First-principles data

crystal, space group, theory, remark, result
TiV6W5, Immm, DFT (r2SCAN), the magnetic order is undecided, net moment 0.94 μB per formula unit
Be3IrMn2, P6_3/mmc, DFT (r2SCAN), -, net moment per formula unit 0.00 μB
F3Ta, Immm, r2SCAN+rVV10, -, magnetic moment per formula unit 0.00 μB
F6LuNaTl2, Fm-3m, DFT (r2SCAN), -, magnetic moment 0.00 μB/formula unit
Bi12O28Ta3W, P1, DFT (r2SCAN), -, net magnetic moment 0.00 μB/formula unit
Ta2MoH2, I-4m2, DFT (r2SCAN), -, total spin moment 0.00 μB per formula unit
AgCu2SbO4, Pm, r2SCAN+rVV10, -, magnetic moment 0.00 μB/formula unit
MgNiSi, Pnma, DFT (r2SCAN), -, net magnetic moment 0.00 μB per formula unit